Simulation summary

formula; space group; case; functional; remark; impurity solution enthalpy [eV]; E_sol(dopant) at the solubility limit [eV]; dopant relaxation volume [Å^3]; dopant–vacancy binding energy [eV]
W15NiRu48; Fmm2; Ni as a dilute alloying solute; DFT (r2SCAN); with the Ni on Ru; -0.12; -0.03; -2.8; 0.01